Simulation summary

Crystal	Symmetry	Theory	D(EF) [per eV per atom]
MgNi6Sc5	Immm	DFT (r2SCAN)	0.60